DFT (r2SCAN) gives Ca8PdAu2 in C2/m a volume of the conventional unit cell (Z = 2) of 756.8 Å³ and a volume per atom of 34.40 Å³.

hybrid DFT (HSE06) gives BaCa2Y in P4/mmm a unit cell volume (4 atoms) of 180.3 Å³.

MACE-MPA-0 (machine-learned potential) predicts that CoCuSn3 in P63mc has a unit-cell volume of 198.6 Å³ and a number of atoms in the cell of 10.

DFT (LDA) gives Ga3P2As in P3m1 a volume of the conventional unit cell of 122.5 Å³ and a number of atoms in the cell of 6.

PET-OMat-S (machine-learned potential) predicts that K2SnHfSe4 in P-1 has a unit cell volume of 454.9 Å³ and a number of atoms in the cell of 16.

DFT-PBEsol gives K2BaSnO4 in P-1 a unit cell volume of 138.2 Å³ and a number of formula units Z of 1.

DFT (r2SCAN) gives ScPtSi in I41md a conventional cell volume (Z = 4) of 216.7 Å³.

r2SCAN+rVV10 gives Be7BP3 in Amm2 a conventional cell volume (22 atoms) of 242.7 Å³.

DFT (r2SCAN) gives TaNbN in P4/nmm a unit cell volume (6 atoms) of 79.38 Å³.

r2SCAN+rVV10 predicts that K2LiTlSb2 in Ibam has a cell volume of 767.8 Å³ and a number of formula units Z of 4.

HSEsol predicts that La24BiIn7O48 in Cm has a unit-cell volume (160 atoms) of 2565 Å³.

r2SCAN+rVV10 predicts that LaSc2Te4 in Cmcm has a cell volume of 837.5 Å³ and a number of formula units Z of 4.